DFT results

DFT-r2SCAN run on Cs2Cu2TiTe4 in C222 finished: volume of the unit cell (18 atoms) = 593.6 Å³
DFT-r2SCAN run on NaCdSb in F4̄3m finished: unit-cell volume (Z = 4) = 322.2 Å³
DFT-r2SCAN run on Al4PSb3 in Pmm2 finished: cell volume V = 216.0 Å³, number of formula units Z = 1
DFT-PBEsol run on CuAl₅ in C2/m finished: volume of the conventional unit cell (Z = 2) = 183.1 Å³
DFT-r2SCAN run on H₄NBr in P4̄3m finished: cell volume V (6 atoms) = 64.50 Å³, volume per atom = 10.75 Å³
DFT-PBEsol run on In₂GaYN₄ in P3m1 finished: unit-cell volume = 240.6 Å³, number of formula units Z = 2
DFT (LDA) run on rock-salt HfN in Fm-3m finished: volume of the unit cell = 88.94 Å³, number of formula units Z = 4, volume per atom = 11.12 Å³
PBE+D3(BJ) run on CuP₂BiSe₆ in P3̄1c finished: unit cell volume = 476.0 Å³, number of atoms in the cell = 20
r2SCAN+U+rVV10 run on Rb₂W₂NCl₅ in P4/mmm finished: cell volume V (Z = 1) = 228.7 Å³
r2SCANh run on Mg₁₁RuW₁₂O₄₈ in P2 finished: cell volume = 781.2 Å³, number of atoms in the cell = 72
DFT-r2SCAN run on HfFeB₄ in Cmmm finished: conventional cell volume (Z = 4) = 205.3 Å³, volume per atom = 8.553 Å³
r2SCAN+rVV10 run on Rb3DyY2Se6 in C2/m finished: cell volume V = 722.2 Å³, number of formula units Z = 2
DFT-r2SCAN run on Ta₁₆AgAu in C2/m finished: unit-cell volume (Z = 2) = 644.8 Å³
MEAM (force field) run on MnFe₅Ni₂ in I4/mmm finished: cell volume (Z = 2) = 187.6 Å³
r2SCAN+rVV10 run on CsKSnI6 in P3 finished: unit cell volume = 392.2 Å³, number of atoms in the cell = 9
PET-OMAD-S (machine-learned potential) run on ZrHf4N5 in Immm finished: unit cell volume = 229.0 Å³, number of formula units Z = 2
r2SCAN+rVV10 run on SrSn₆ in R3̄m finished: unit cell volume (hexagonal axes, Z = 3) = 714.2 Å³
r2SCAN+rVV10 run on Ac3BiS3 in R3c finished: cell volume (hexagonal axes, 42 atoms) = 1221 Å³
DFT-HSE06 run on TiTaAgAl in Pmmm finished: volume of the unit cell = 66.56 Å³, number of atoms in the cell = 4
r2SCAN+rVV10 run on LiUI6 in C2 finished: volume of the conventional unit cell (16 atoms) = 634.1 Å³
r2SCAN-L run on Cd₃MgSe₃Te in P3m1 finished: volume of the conventional unit cell (8 atoms) = 241.0 Å³
BEEF-vdW run on MnN in I4/mmm finished: unit cell volume = 36.38 Å³, number of atoms in the cell = 4
r2SCAN+rVV10 run on Ba(OH)₂·H₂O in Cm finished: volume of the unit cell (16 atoms) = 176.3 Å³
PBE+D3(BJ) run on WMoS₃Se in P3m1 finished: volume of the conventional unit cell = 107.6 Å³, number of formula units Z = 1, volume per atom = 17.93 Å³
DFT-PBEsol run on Co₂IrPd in P2₁/m finished: volume of the unit cell (Z = 2) = 101.2 Å³
r2SCAN+rVV10 run on BaMn2As2 in I4/mmm finished: conventional cell volume (10 atoms) = 229.2 Å³
r2SCAN+U run on RbCuMn₂Cl₇ in I4̄m2 finished: volume of the unit cell = 519.2 Å³, number of formula units Z = 2
r2SCAN+rVV10 run on C₁₄H₁₃AgN₂O₁₀ in P1̄ finished: volume of the conventional unit cell = 756.8 Å³, number of formula units Z = 2
DFT-PBEsol run on BeAg2Br4 in I-42m finished: cell volume V = 393.1 Å³, number of formula units Z = 2
EAM (force field) run on Mo₄Ag in I4/m finished: unit-cell volume = 161.7 Å³, number of formula units Z = 2, volume per atom = 16.17 Å³
PET-OMat-S (machine-learned potential) run on ordered ZnS₀.₅Se₀.₅ in P3m1 finished: unit cell volume = 87.61 Å³, number of atoms in the cell = 4
DFT-HSE06 run on Cs₂PtC₂ in P3̄m1 finished: volume of the unit cell = 147.9 Å³, number of atoms in the cell = 5